Computed values

Calculations on ZrSc2N3 in No. 71 with SevenNet-l3i5 (machine-learned potential) yield a lowest ω_opt(Γ) (< 0 if imaginary) of 168.2 1/cm. With r2SCAN+rVV10 with HSE06 band edges, we obtain for the cubic InSb(110)/tetragonal CdZnTe2(112) [zincblende (110)] heterojunction, fit 2 (remark: not checked against measurements) a valence band lineup (InSb measured from CdZnTe2) of 0.70 eV and a conduction band lineup (InSb measured from CdZnTe2) of -0.74 eV. With r2SCAN+rVV10 and r2SCAN, we obtain for α-NaFeO2-type BiKS2 an electron Fröhlich parameter αe of 1.56, a polaronic binding energy of a conduction electron of 43 meV, a polaron effective mass m*p (electron) of 0.39 m_e, a Frohlich coupling strength for holes of 4.08, a binding energy of the hole polaron of 116 meV and an effective LO phonon energy ħω_LO of 27 meV. Calculations on KSn4P3O12 in No. 161 with r²SCAN yield a bandgap pressure coefficient αP of -45.7 meV/GPa, a calculated hydrostatic deformation potential of the gap (dE_g/dlnV) of 0.70 eV, a calculated dE_g^dir/d ln V of 0.70 eV and a K of 15.4 GPa. With r2SCAN+rVV10 shifted to the HSE06 gap, we obtain for Nd7S6Cl9 in No. 13 a n∞ of 2.18, an ε∞ of 4.74, a n at 589 nm of 2.26, a static electronic birefringence of 0.101, an optical anisotropy Δn (589 nm) of 0.129 and an Abbe's number of 18. With GGA-PBEsol, we obtain for the (10-12) surface of Mo2ZnN in P63/mmc a vacuum work function of 4.59 eV. With r2SCAN+U shifted to the HSE06 gap, we obtain for Ti2Sr2O5 in No. 9 a n∞ of 2.15, an ε∞ of 4.60, a n at 589 nm of 2.44, a static electronic birefringence of 0.093, an optical anisotropy Δn (589 nm) of 0.173 and a threshold energy for direct absorption of 1 per micrometer of 1.57 eV. With r2SCAN+rVV10, we obtain for InBaTe2 in No. 14 a heat of formation of -1.14 eV atom⁻¹.